Computed values

At the HSE12s level, the (10-11) surface of rhombohedral C1 Pd2 V2 (space group R-3m, rhombohedral) (9.8 Å thick film) (remark: doubtful: it includes the strain energy of another functional's geometry) shows a surface energy σ of 1.91 J/m2.
According to DFT-r2SCAN, trigonal As2 B3 Sb1 (space group P3m1, trigonal) ((10-10) biaxial strain, ε = -2.25%) has a cell parameter along the c axis of 8.393 Å, a ρ_calc of 5.750 g/cc, an average nearest-neighbor distance ⟨d_NN⟩ of 2.062 Å, a shortest As nearest-neighbour distance of 2.018 Å, a longest As–neighbour distance in the first coordination sphere of 2.128 Å and an ε_⊥ (normal to the (10-10) plane) of 0.768 %.
According to r²SCAN+rVV10, amorphous Te-Si-Ge (22 at.% Si and 19 at.% Ge, balance Te) (remark: a learned potential made the glass) has a volumetric mass density of 4.731 g/cc, a Young's modulus of 21.695 GPa, a ⟨CN⟩ of 2.820, a mean nearest-neighbour bond distance of 2.590 Å and a formation energy per atom (E_form) of 0.038 eV/atom.
At the r²SCAN+U+rVV10 and HSE06 level, triclinic ferrous hydrazinium sulfate (space group P-1, triclinic) shows a highest polar longitudinal optical phonon frequency of 3468 1/cm.
According to DFT-r2SCAN, orthorhombic Ca1 In1 Mg1 (space group Pnma, orthorhombic) has an absorption cross section per particle volume (C_abs/V) for a small sphere immersed in water, 400 to 700 nm of 20 μm²/μm³ and an absorption cross section per particle volume (C_abs/V) for a small sphere immersed in water, 700 to 1350 nm of 5.4 μm²/μm³.
At the r²SCAN+U+rVV10 shifted to the HSE06 gap level, trigonal Cl6 Ge1 Tl1 V1 (space group P312, trigonal) shows a zero-frequency electronic refractive index of 2.04, an ε_inf of 4.16, a n at 589 nm of 1.99, a birefringence in the long-wavelength limit of 0.142, a birefringence value (Δn) at λ = 589 nm of 0.034 and a direct absorption onset at α = 1 μm⁻¹ of 1.90 eV.
According to DFT-r2SCAN, the (001) surface of orthorhombic B4 Fe2 V1 (space group Immm, orthorhombic) (Fe-terminated, with B beneath) has a surface energy σ of 2.38 J/m2.
According to r²SCAN+U, SrFe2(SeO3)4 (space group P2/m) has a C11 of 81.2 GPa, a C12 of 27.2 GPa, a C13 of 27.1 GPa, a C22 of 179 GPa, a C23 of 28.4 GPa and a C33 of 83.2 GPa.